Calculated properties

1. Mg$_{2}$O(SO$_{4}$) (space group C2/m), (001) surface: r2SCAN γ$_{surf}$ 0.6 J m-2
2. Cd$_{2}$ZnS$_{2}$Te (11$\bar{2}$0) (space group P3m1), 10.4 Å film: r²SCAN+D3(BJ) γ$_{surf}$ 0.3 J m-2
3. ZrSi$_{2}$ (010) (space group Cmcm): r2SCAN γ$_{surf}$ 1.8 J m-2
4. LiCrGe$_{2}$O$_{6}$ (010) (space group C2/c), 8.5 Å film: HSE06 γ$_{surf}$ 1.7 J m-2
5. marcasite FeS2 (space group Pnnm), (101) surface, ending in S over Fe: r2SCAN γ$_{surf}$ 1.0 J m-2
6. W$_{2}$Mo$_{5}$Tc$_{4}$RuAl$_{2}$ (110) (space group P4/mmm): PBEsol γ$_{surf}$ 2.9 J m-2
7. TaP (103) (space group I4$_{1}$md): r2SCAN γ$_{surf}$ 2.5 J m-2
8. Sc$_{3}$Ni$_{7}$B$_{2}$ (11$\bar{2}$4) (space group P6$_{3}$/mmc), no spin: r2SCAN γ$_{surf}$ 2.1 J m-2
9. Mn$_{2}$ScO$_{5}$ (100) (space group Cmcm): r2SCAN γ$_{surf}$ 0.8 J m-2
10. Si$_{27}$As$_{4}$ (411) (space group I$\bar{4}$3m): r2SCAN (remark: may be polar) γ$_{surf}$ 1.4 J m-2
11. LaY$_{2}$Ni$_{9}$ (01$\bar{1}$2) (space group R$\bar{3}$m), terminated by 3 Ni, with Y beneath: r2SCAN γ$_{surf}$ 1.8 J m-2
12. Ba$_{2}$VO(PO$_{4}$)$_{2}$ (100) (space group C2/c), O-terminated, with O and Ba beneath: r²SCAN+U γ$_{surf}$ 0.4 J m-2
13. Cu$_{6}$ZnFe$_{2}$Ge$_{3}$S$_{12}$ (103) (space group I$\bar{4}$): r2SCAN γ$_{surf}$ 0.6 J m-2
14. TiVWMn (space group F-43m), (110) surface, 8.5 Å film: HSE06 (remark: doubtful: it includes the strain energy of another functional's geometry) γ$_{surf}$ 2.8 J m-2
15. InTe$_{2}$ (130) (space group Cmcm): r²SCAN+rVV10 γ$_{surf}$ 0.3 J m-2
16. Ru$_{4}$FeIr$_{4}$ (101) (space group I4/mmm), 13.6 Å film: r2SCAN (remark: doubtful) γ$_{surf}$ 3.2 J m-2